Simulation summary

r2SCAN+U predicts that rhombohedral BaNiMo2O8 (space group R-3) (at 300 K) has a cutoff frequency for 50% of the phonon heat transport of 47 1/cm and a cutoff frequency for 90% of the phonon heat transport of 253 1/cm.
r2SCAN with HSE06 band edges predicts that Tb on In's site in ScIn(BO3)2 (space group R-3) (in the growth that favours it most) (remark: further charges may be stable) has a defect formation energy at mid-gap of 0.29 eV.
r2SCAN+U gives rhombohedral Sr3FeRhO6 (space group R-3c) (at 600 K) a cutoff frequency for 50% of the phonon heat transport of 78 1/cm and a cutoff frequency for 90% of the phonon heat transport of 243 1/cm.
r2SCAN predicts that orthorhombic Sc4RhAu3 (space group Pmmm) has a volume-normalised absorption cross-section of a small spherical particle in water over 400–700 nm of 26 μm²/μm³ and a volume-normalised absorption cross-section of a small spherical particle in water over 700–1350 nm of 7.9 μm²/μm³.
r2SCAN gives the point defect Ti_Y in monoclinic YScO4 (space group Cm) (12.5% Ti) an a-axis lattice constant of 6.671 Å, a unit-cell parameter b of 3.522 Å, a cell length c of 5.916 Å, a ⟨d⟩ from the doped site to its 7 NNs of 2.069 Å and a relative change in volume per atom of -1.814 %.
r2SCAN gives La2RhSn6 (space group Amm2) a DOS(EF) of 0.44 per eV per atom.
r2SCAN predicts that tetragonal CaSiP2 (space group I-42d) has a 3p-projected electron count per Si site in the occupied bands of 2.5, a 3p-projected electron count per P site in the occupied bands of 4.2 and a DOS-weighted average of E − E_VBM over occupied P 3p states of -2.80 eV.
r2SCAN gives DyPt4In4 (space group P63/mmc) a relative increase in electrical resistivity with temperature at 300 K of 0.35 % per K, a ρ(77 K) of 3.0 μΩ cm, a lowest 8 nm nanowire resistivity among the three axes at 300 K of 22 μΩ cm, a current-weighted carrier mean free path ℓ (300 K) of 10 nm, a Drude relaxation time at 300 K of 13 fs and an electronic thermal conductivity from the Wiedemann–Franz law at 300 K of 50 W/m·K.